Calculated properties

1. Sm₃Ga [Pm3̄m]: r2SCAN meta-GGA superconducting gap with the 4f electrons treated as nonmagnetic 1.7 meV, relative variation of the superconducting energy gap with 4f local moments excluded 27 %, London penetration depth λL without 4f magnetic moments 78 nm, SC coherence length (4f electrons treated as nonmagnetic) 19 nm, electronic specific heat coefficient γ including electron-phonon enhancement 28 mJ/(K² mol of formula units), D(EF) including both spins 1.16 per eV per atom
2. Zn₄Se₃S [P4̄3m]: r2SCAN meta-GGA Fröhlich coupling constant αh 0.91, dimensionless Fröhlich coupling strength for conduction electrons 0.42
3. K₂CoSnO₄ [I4̄]: r2SCAN+U shifted to the HSE06 gap RI (long-wavelength limit) 1.79, high-frequency dielectric constant 3.20, real part of the complex refractive index at 589 nm 1.84, Δn (long-wavelength limit) 0.035, 589 nm birefringence 0.026, direct optical absorption onset E_onset at 1 μm⁻¹ 2.96 eV
4. RbNaTl₂Br₄ [P2/m]: r2SCAN+rVV10 E(VB) − E(VB−1) 0.51 eV
5. BaSrSn₂Bi [Imm2]: r2SCAN+rVV10 nearest-neighbour bond length d(Sn–Bi) 2.90 Å, distance between nearest tin atoms 2.90 Å, nearest-neighbour bond length d(Sr–Bi) 3.38 Å, nearest-neighbour bond length d(Ba–Bi) 3.70 Å
6. Rb₃Tm₃NpS₈ [R3̄m]: r2SCAN+rVV10 total magnetic moment without the 4f contribution 3 μB per formula unit, magnetisation excluding the 4f contribution 0.084 T
7. CaMo₂O₄ [Cm]: r2SCAN+U me* along b 1.8 m₀, effective mass of electrons along the crystallographic a axis 39 m₀
8. Y₄AuC₂S [P6̄m2]: r2SCAN meta-GGA occupied S 3p band center relative to the Fermi level -4.12 eV
9. TiNi₃ on a Ga₂AsSb (110) substrate: r2SCAN with HSE06 band edges (remark: this method failed its lab check) n-type Schottky barrier 0.07 eV, p-type Schottky barrier 0.35 eV
10. HfCu₄Al [F4̄3m]: HISS+SOC lowest Γ-point phonon frequency excluding acoustic modes (imaginary reported as negative) 89.91 cm^-1
11. Zr₆RhGe₂ [P6̄2m]: r2SCAN meta-GGA rigidity modulus 47.7 GPa, Young's modulus E 127 GPa, Poisson's coefficient ν 0.33, mass density 7.29 g/cc, bulk modulus (K) 124 GPa, universal anisotropy 1.9
12. In2Se2S [I41md], Mg on In's site, in the growth that favours it most: r2SCAN+rVV10 with HSE06 band edges (remark: further charges may be stable) formation energy at the VBM for charge state +1 1.69 eV, formation energy at the VBM for charge state 0 1.39 eV, formation energy at the VBM for charge state -1 2.13 eV
13. RuGa₂ [Fddd]: WC+SOC (remark: doubtful: the gap is so narrow that the bands may be crossed or inverted) theoretical smallest valence-to-conduction band gap at the same k-point 0.935 eV
14. V₂MoTe₅Se [Cm]: r2SCAN+rVV10 E_hull 134 meV atom⁻¹, cohesive energy 3.86 eV/atom, mass density 6.73 g/cc, formation energy with SOC -0.403 eV/atom
15. Y₄As₃S [I4/mmm]: r2SCAN meta-GGA absorption cross section per unit volume of a small sphere in water from 400 to 700 nm 9.9 μm²/μm³, absorption cross section per unit volume of a small sphere in water from 700 to 1350 nm 14 μm²/μm³
16. Hg8S6TeSe [Pm]: SOGGA volume 26.6 Å³ per atom
17. chromium difluoride (CrF₂) [P2₁/c], 300 K: r2SCAN+U median phonon group velocity (heat-carrying modes, κ_max direction) 2.3 km s⁻¹, median lifetime of heat-carrying phonons along the direction of highest thermal conductivity 2.6 ps
18. stannous fluoborate (Sn(BF₄)₂) [C2/m]: r2SCAN+rVV10 elastic constant C11 62.2 GPa, elastic constant C12 20.8 GPa, elastic constant C13 49.2 GPa, elastic constant C22 70.4 GPa, elastic constant C23 28.4 GPa, elastic constant C33 115 GPa
19. Li₉NS₃ [Pm3̄m]: r2SCAN meta-GGA elastic constant C11 98.0 GPa, elastic constant C12 26.1 GPa, elastic constant C44 48.3 GPa
20. Na3NiO3 [P-1]: r2SCAN meta-GGA mass density 3.10 g/cc, ΔE vs. competing phases 15 meV atom⁻¹, cohesive energy 3.72 eV/atom
21. RbLaSiS4 [Pnma]: r2SCAN+rVV10 bulk modulus 27 GPa
22. ScTi₂N₂ [Immm]: r2SCAN meta-GGA u_rms(Sc) along a at 298 K 0.055 Å, u_rms(Sc) along b at 298 K 0.075 Å, root-mean-square displacement of scandium along the c axis at 298 K 0.054 Å, u_rms(Ti) along a at 298 K 0.056 Å, u_rms(Ti) along b at 298 K 0.050 Å, root-mean-square displacement of titanium along the c axis at 298 K 0.060 Å
23. PdAu₈In₂ [C2/m]: r2SCAN meta-GGA ρλ product along the least favorable axis 13.4 ×10⁻¹⁶ Ω m²
24. Fe₂TaIn [Fm3̄m]: r2SCAN meta-GGA Pugh ratio (K/G) 1.70, longitudinal sound velocity vL 4.91 km s⁻¹, transverse wave speed cT 2.82 km s⁻¹, Debye velocity 3.13 km s⁻¹, Debye temperature TD 378 K, κph,min 0.96 W/(m·K)
25. MgCu2-type BaRh₂(100) surface, terminated by half a layer of Ba, with 2 Rh beneath: r2SCAN meta-GGA E_vac − EF 2.46 eV
26. YAu₂Zn₃ [C2/m]: r2SCAN meta-GGA average Bader charge of Y 1.82 e, average Bader charge of Au -1.24 e, average Bader charge of Zn 0.22 e
27. LaIr₂B₂N [I4/mmm]: r2SCAN meta-GGA colour parameter L* 71, redness (a*) 2, CIELAB b* (+ yellow, − blue) -3, chroma (C*ab) 4
28. Li₂BeI₄ [I4̄2m]: r2SCAN+rVV10 rigidity modulus 5.9 GPa, Young's modulus E 15.5 GPa, Poisson's coefficient ν 0.31, mass density 3.83 g/cc, bulk modulus (K) 13.2 GPa, universal anisotropy 1.5
29. Cu2HgGeTe2SSe [Cm]: r2SCAN+SOC volume 25.0 Å³ per atom
30. Ba₂NdSbO₆ [R3̄], Sb monovacancy: HSE06 hybrid DFT (remark: further charges may be stable; 4f levels left out) charge-state transition level (3+/+) referenced to the VBM 1.73 eV, charge-state transition level (3+/+) under the CBM 3.99 eV, charge-state transition level (+/-) referenced to the VBM 2.03 eV, charge-state transition level (+/-) under the CBM 3.69 eV, charge-state transition level (-/5-) referenced to the VBM 2.51 eV, charge-state transition level (-/5-) under the CBM 3.22 eV
31. Ga6TeSe5 [P3m1], neutral Ga vacancy (site 5 of 6), 36-atom cell, from the pure elements: rVV10 defect formation enthalpy ΔHf 2.30 eV
32. LaRuGa₃ [Pm3̄m], 99Ru Mössbauer spectrum: r2SCAN meta-GGA Ru isomer shift relative to Ru metal -0.46 mm/s, electric quadrupole interaction parameter eQV_zz for ruthenium 0.18 mm/s, Vzz(Ru) 2.38 ×10²¹ V/m², EFG asymmetry parameter η at the Ru site 0.00